Computed values

DFT-r2SCAN predicts that BaAg2In2 (space group I4/mmm) has a field gradient Vzz (Ba) of -1.06 ×10²¹ V/m², a field gradient's asymmetry (Ba) of 0.00, a quadrupole coupling size (Ba) of 6.03 MHz, a highest NQR line (Ba) of 3.02 MHz, a field gradient Vzz (Ag) of 7.25 ×10²¹ V/m² and a field gradient's asymmetry (Ag) of 0.00.
DFT-r2SCAN predicts that BaNiTiS3 (space group Cmcm) has a field gradient Vzz (Ba) of 8.85 ×10²¹ V/m², a field gradient's asymmetry (Ba) of 0.72, a quadrupole coupling size (Ba) of 50.5 MHz, a highest NQR line (Ba) of 27.4 MHz, a field gradient Vzz (Ni) of -0.30 ×10²¹ V/m² and a field gradient's asymmetry (Ni) of 0.58.
DFT-r2SCAN gives Ti12Zn3Sn (space group Pmmm) a field gradient Vzz (Sn) of 1.64 ×10²¹ V/m² and a field gradient's asymmetry (Sn) of 0.27.
DFT-r2SCAN gives Mo2Cr3B2 (space group C2/m) a field gradient Vzz (Mo) of 2.81 ×10²¹ V/m², a field gradient's asymmetry (Mo) of 0.96, a quadrupole coupling size (Mo) of 1.49 MHz, a highest NQR line (Mo) of 0.398 MHz, a field gradient Vzz (B) of 0.21 ×10²¹ V/m² and a field gradient's asymmetry (B) of 0.22.